crystal & space group & method & remark & result & observed \\
\hline
Sm2MnMoO6 & P21/c & r2SCAN+U & 4f levels left out & calculated E_g^dir 1.38 eV & - \\
sodium hexafluoroaluminate & R3, rhombohedral & r2SCAN meta-GGA & - & crystallographic density D_x 2.93 g/cm3; cohesive energy 4.60 eV atom⁻¹ & Na3AlF6 (cryolite, P21/c): density 3 g/cm³ \\
KAcSiTe₄ & P2₁, monoclinic & r2SCAN+rVV10 & - & E_form -1.1 eV atom⁻¹ & - \\
MgTi₄Pd₄Al & P4/mmm, tetragonal & r2SCAN meta-GGA & - & modulus of rigidity (G) 39.6 GPa; modulus of elasticity in tension 108 GPa & - \\